r2SCAN+U gives the (001) surface of Ni2Si(P2O7)2 (space group C2/c) (ending in O over O and P) an E − E_VBM of occupied surface states of 1.64 eV and a direction-averaged surface stress (tensile positive) of -1.9 N/m. r²SCAN gives Y₂IrO₆(010) surface (space group P2₁/c) (O-terminated, with O and Y beneath) an E − E_VBM of occupied surface states of 0.27 eV and a direction-averaged surface stress (tensile positive) of -0.3 N/m.